{"formula": "In₄S₃Se₃", "sg": "Pm, monoclinic", "xc": "rVV10", "remark": "doubtful", "direction-averaged hole mass m_h (harmonic mean) [m₀]": 0.739}
{"formula": "VNi", "sg": "P2₁/m, monoclinic", "case": "+1.6% uniaxial strain along [010]", "xc": "MEAM (force field)", "V/N [Å^3/atom]": 13}
{"formula": "Hf₃Zr₃MnBi₂", "sg": "P6̄2m, hexagonal", "xc": "DFT (r2SCAN)", "V/N [Å^3/atom]": 22}
{"formula": "C₁₄H₁₂Cl₂Te₂", "sg": "C2/c, monoclinic", "xc": "r2SCAN+rVV10", "minimum C–H interatomic distance [Å]": 1.08, "closest C–C contact distance [Å]": 1.39, "minimum C–Cl interatomic distance [Å]": 1.83, "minimum C–Te interatomic distance [Å]": 2.13}
{"formula": "BaSr₄Au₂O₈", "sg": "I4/mmm, tetragonal", "case": "Sr vacancy (V_Sr)", "xc": "r2SCAN with HSE06 band edges", "remark": "further charges may be stable", "zero-phonon energy for electron capture at a centre of charge -1 [eV]": 2.07, "E_rel (e⁻ capture at q = -1) [eV]": 0.70, "mean energy of the phonons coupled to electron capture by a center of charge -1 [meV]": 55, "lower limit on the Huang–Rhys factor for electron capture by a center of charge -1": 12.7, "classical barrier for nonradiative electron capture in the -1 charge state [eV]": 0.67, "photoluminescence peak energy for radiative recombination of a conduction-band electron with the defect in charge state -1 [eV]": 1.37}
{"formula": "BaCrO₄", "sg": "Cmcm, orthorhombic", "observed": "BaCrO4 (Pnma): density = 4.498 g/cm³ (293 K)", "xc": "DFT (r2SCAN)", "energy above the convex hull [meV atom⁻¹]": 36, "E_coh per atom [eV/atom]": 5.36, "crystallographic density D_x [g/cm3]": 3.91}
{"formula": "Ag₃In₂Sn₂", "sg": "C2/m, monoclinic", "xc": "DFT (r2SCAN)", "number of electrons in occupied 5s states per Sn atom": 1.6, "occupied Sn 5s band centre relative to E_F [eV]": -7.07, "number of electrons in occupied 5p states per Sn atom": 2.7, "occupied Sn 5p band centre relative to E_F [eV]": -3.13}
{"formula": "Nb2MoIr3Co6", "sg": "Pmmm", "case": "-2.4% biaxial strain in the (001) plane", "xc": "DFT (PBEsol)", "magnetic moment per atom [Bohr magnetons per atom]": 0.0}
{"formula": "Au2Zn3Sn2", "sg": "P63/mmc", "xc": "DFT (r2SCAN)", "V/N [Å^3/atom]": 20}
{"formula": "kyawthuite (BiSbO₄)", "sg": "C2/c, monoclinic", "case": "Si at the Sb position (Si_Sb)", "xc": "r2SCAN with HSE06 band edges", "no. of unpaired e⁻ (charge +2)": 1, "no. of unpaired e⁻ (charge +1)": 0.00, "no. of unpaired e⁻ (charge 0)": 1, "no. of unpaired e⁻ (charge -1)": 0.00}
{"formula": "Au (110)/1L-GeS", "xc": "r2SCAN+rVV10 with HSE06 band edges", "remark": "this method failed a lab check: a barrier's change between two contacts, against spectra", "electron Schottky barrier [eV]": 1.013, "hole Schottky barrier [eV]": 1.387}
{"formula": "La₁₂Cu₅In", "sg": "Immm, orthorhombic", "xc": "DFT (r2SCAN)", "spontaneous magnetization [T]": 0.013, "spin polarization at E_F [%]": -3}
{"formula": "Mg₂Ni₂Ga", "sg": "Immm, orthorhombic", "xc": "DFT (r2SCAN)", "E_form [eV/atom]": -0.3}
{"formula": "Ag₂B₂SSe₃", "sg": "C2, monoclinic", "xc": "r2SCAN+D3(BJ)-ATM", "remark": "doubtful", "direction-averaged hole mass m_h (harmonic mean) [m₀]": 0.367}
{"formula": "Sc5HfAg4", "sg": "P4/mmm", "xc": "DFT (r2SCAN)", "V/N [Å^3/atom]": 21}
{"formula": "KGe₃AsP₂", "sg": "Pmc2₁, orthorhombic", "xc": "r2SCAN+rVV10", "hole effective mass along c [m₀]": 0.44, "m*_h,a [m₀]": 1.0, "hole effective mass along the b axis [m₀]": 1.8}
{"formula": "C16H8Cl3Cu2N4S4Se4", "sg": "P-1", "xc": "r2SCAN+rVV10", "magnetic moment per atom [Bohr magnetons per atom]": 0.0}
{"formula": "Th₅Pb₃", "sg": "P6₃/mcm, hexagonal", "xc": "DFT (r2SCAN)", "computed E_g [eV]": 0.0}
{"formula": "Rb2KYF6", "sg": "Fm-3m", "xc": "hybrid DFT (HSE06)", "computed minimum direct energy gap [eV]": 8.24, "computed energy gap including spin-orbit interaction [eV]": 8.23}
{"formula": "Bi₂O₂(SO₄)", "sg": "C2/c, monoclinic", "case": "Bi vacancy (V_Bi)", "xc": "r2SCAN with HSE06 band edges", "ε(2+/1+) − E_v [eV]": 0.79, "E_c − ε(2+/1+) [eV]": 3.25, "ε(1+/3-) − E_v [eV]": 1.00, "E_c − ε(1+/3-) [eV]": 3.03}
{"formula": "Y₂CoCuAl₄", "sg": "Amm2, orthorhombic", "xc": "DFT (r2SCAN)", "E_form [eV/atom]": -0.5}
{"formula": "C24H22FeN4O2", "sg": "P-1", "xc": "r2SCAN+rVV10 shifted to the HSE06 gap", "E_onset (direct absorption, α = 1/μm) [eV]": 4.69, "computed absorption edge offset above E_g [eV]": 0.30, "E_onset (direct absorption, α = 10/μm) [eV]": 5.46, "589 nm absorption coefficient due to k-conserving transitions [per μm]": 0.00, "ideal solar cell efficiency η (thickness L = 0.5 μm, direct absorption) [%]": 0.0}
{"formula": "Li4FeNb3O12", "sg": "R3", "xc": "hybrid DFT (HSE06)", "computed E_g [eV]": 2.6}
{"formula": "HfVSi₂O₇", "sg": "C2, monoclinic", "xc": "r2SCAN+U", "stiffness matrix element C11 [GPa]": 287, "stiffness matrix element C12 [GPa]": 96.7, "stiffness matrix element C13 [GPa]": 119, "stiffness matrix element C22 [GPa]": 228, "stiffness matrix element C23 [GPa]": 142, "stiffness matrix element C33 [GPa]": 255}
{"formula": "LaRuPN", "sg": "P4/nmm, tetragonal", "xc": "DFT (r2SCAN)", "stiffness matrix element C11 [GPa]": 288, "stiffness matrix element C12 [GPa]": 119, "stiffness matrix element C13 [GPa]": 107, "stiffness matrix element C33 [GPa]": 358, "stiffness matrix element C44 [GPa]": 84.4, "stiffness matrix element C66 [GPa]": 128}
{"formula": "MgTi₃N₄", "sg": "Cmmm, orthorhombic", "case": "neutral N vacancy (V_N)", "xc": "DFT (r2SCAN)", "net magnetic moment of the vacancy supercell relative to the pristine supercell [μB]": 0.00}
{"formula": "MgRhAl3", "sg": "Pnma", "xc": "DFT (r2SCAN)", "main component V_zz of the EFG tensor at Mg [×10²¹ V/m²]": 1.11, "quadrupole asymmetry parameter for magnesium": 0.19, "absolute value of the nuclear quadrupole coupling constant of magnesium [MHz]": 5.35, "highest zero-field quadrupole resonance frequency of the Mg nuclei [MHz]": 1.59, "main component V_zz of the EFG tensor at Rh [×10²¹ V/m²]": -6.51, "quadrupole asymmetry parameter for rhodium": 0.68}
{"formula": "Ba3In2O6", "sg": "I4/mmm", "xc": "HSE12", "lowest Γ-point phonon frequency excluding acoustic modes (imaginary reported as negative) [1/cm]": 59.17}
{"formula": "Ag₂Si₂O₅", "sg": "Pbcn, orthorhombic", "xc": "hybrid DFT (HSE06)", "computed E_g [eV]": 2.9}
{"formula": "NaBaAgSiTe₄", "sg": "I4̄, tetragonal", "xc": "DFT (r2SCAN)", "crystallographic density D_x [g/cm3]": 4.97, "E_compound − E_competing phases [meV atom⁻¹]": 14, "E_coh per atom [eV/atom]": 3.31}
{"formula": "SrAu2In3", "sg": "C2/m", "xc": "DFT (r2SCAN)", "E_form [eV/atom]": -0.5}
{"formula": "GeAsTeSe glass (atomic ratio Ge:As:Te:Se = 20:20:27:33)", "xc": "r2SCAN+rVV10", "remark": "a learned potential made the glass; this method failed its lab check; its conductivities tend to be low", "k_AF (T = 300 K) [W/mK]": 0.137, "α(300 K) [mm²/s]": 0.109}